According to PBEsol, Be1 S4 Te2 Zn5 [P3m1] has an elastic constant C13 of 38.26 GPa, an elastic constant C33 of 132.4 GPa, an elastic constant C44 of 28.04 GPa, a Poisson's ratio (Hill average) of 0.290, a longitudinal speed of sound in a polycrystal of 4.878 km/s and a transverse speed of sound in a polycrystal of 2.654 km/s.
At the PBEsol level, Al1 Ga2 In3 P6 [P-4m2] shows an elastic constant C13 of 57.71 GPa, an elastic constant C33 of 111.0 GPa, an elastic constant C44 of 51.22 GPa, a Poisson's ratio (Hill average) of 0.277, a Vickers hardness (empirical estimate) of 5.969 GPa and a longitudinal speed of sound in a polycrystal of 5.489 km/s.
At the PBEsol level, Al1 Pd2 Pt1 [P4/mmm] shows an elastic constant C13 of 180.3 GPa, an elastic constant C33 of 280.5 GPa, an elastic constant C44 of 108.0 GPa, a Poisson's ratio (Hill average) of 0.339, a longitudinal speed of sound in a polycrystal of 4.990 km/s and a transverse speed of sound in a polycrystal of 2.463 km/s.
According to HISS, B1 Hf1 Na1 O4 [I-4] has an elastic constant C13 of 33.73 GPa, an elastic constant C33 of 103.3 GPa, an elastic constant C44 of 23.69 GPa, a Poisson's ratio (Hill average) of 0.266, a longitudinal speed of sound in a polycrystal of 4.615 km/s and a transverse speed of sound in a polycrystal of 2.607 km/s.
At the PBEsol level, CdCu2I4 [I-42m] shows an elastic constant C13 of 15.88 GPa, an elastic constant C33 of 25.92 GPa, an elastic constant C44 of 12.36 GPa, a Poisson's ratio (Hill average) of 0.297, a longitudinal speed of sound in a polycrystal of 2.483 km/s and a transverse speed of sound in a polycrystal of 1.335 km/s.
At the PBEsol level, LiMgP [R-3m] shows an elastic constant C13 of 21.36 GPa, an elastic constant C33 of 97.11 GPa, an elastic constant C44 of 36.72 GPa, a Poisson's ratio (Hill average) of 0.198, a longitudinal speed of sound in a polycrystal of 7.331 km/s and a transverse speed of sound in a polycrystal of 4.497 km/s.
At the PBEsol level, Al1 Cu1 Ti1 [P-6m2] shows an elastic constant C13 of 81.06 GPa, an elastic constant C33 of 191.9 GPa, an elastic constant C44 of 80.70 GPa, a Poisson's ratio (Hill average) of 0.253, a longitudinal speed of sound in a polycrystal of 6.649 km/s and a transverse speed of sound in a polycrystal of 3.822 km/s.
According to PBEsol, Ca1 Cu1 La1 Pt1 [P3m1] has an elastic constant C13 of 47.33 GPa, an elastic constant C33 of 117.2 GPa, an elastic constant C44 of 23.20 GPa, a Drude plasma energy (mean over directions) of 3.152 eV, a Drude plasma energy (in the basal plane) of 2.665 eV and a Drude plasma energy (along c) of 3.949 eV.